First-principles data

According to r²SCAN, Fe2CoAl (space group P4mm) has a mean imaginary part of the interband dielectric function from 800 to 2500 nm of 39.
According to r²SCAN, ScMgPd2Al2 (space group P-3m1) has a mean imaginary part of the interband dielectric function from 800 to 2500 nm of 27.
According to r²SCAN, Ba₂MgGa₄Al₃ (space group No. 115) has a mean imaginary part of the interband dielectric function from 800 to 2500 nm of 27.
At the r²SCAN level, Y₂TaNbGe₂ (space group No. 115) shows a mean imaginary part of the interband dielectric function from 800 to 2500 nm of 17.
At the r²SCAN level, Sc3Rh4Ga2 (space group P-3m1) shows a mean imaginary part of the interband dielectric function from 800 to 2500 nm of 29.
At the r²SCAN level, HfSnSb (space group P4/nmm) shows a mean imaginary part of the interband dielectric function from 800 to 2500 nm of 17.
According to r²SCAN, NiIr3 (space group I4/mmm) has a mean imaginary part of the interband dielectric function from 800 to 2500 nm of 81.
According to r²SCAN, VFeCu (space group No. 63) has a mean imaginary part of the interband dielectric function from 800 to 2500 nm of 36.
At the r²SCAN level, La2Pt4GeP3 (space group P-4m2) shows a mean imaginary part of the interband dielectric function from 800 to 2500 nm of 23.
At the r²SCAN level, NbIrIn (space group No. 189) shows a mean imaginary part of the interband dielectric function from 800 to 2500 nm of 23.
According to r²SCAN, Y₂Pt₃GaSn₄ (space group No. 115) has a mean imaginary part of the interband dielectric function from 800 to 2500 nm of 26.
According to r²SCAN, HfTiN (space group No. 156) has a mean imaginary part of the interband dielectric function from 800 to 2500 nm of 21.
At the r²SCAN level, Y₂Rh₄Pt₂B (space group No. 139) shows a mean imaginary part of the interband dielectric function from 800 to 2500 nm of 27.
At the r²SCAN level, Cu₃HfS₄ (space group No. 38) shows a mean imaginary part of the interband dielectric function from 800 to 2500 nm of 4.6.
According to r²SCAN, La₃AgAl₃Sn₂ (space group No. 189) has a mean imaginary part of the interband dielectric function from 800 to 2500 nm of 31.
According to r²SCAN, RbAu4Ga4 (space group I4/m) has a mean imaginary part of the interband dielectric function from 800 to 2500 nm of 25.